Co [Fm-3m], Co 2p core level, reference: CoTe2, in space group 164 by DFT (r2SCAN) -> binding energy from the Fermi level 778.61 eV, binding energy shift 0.55 eV, initial state part of the shift 1.03 eV, screening part of the shift -0.47 eV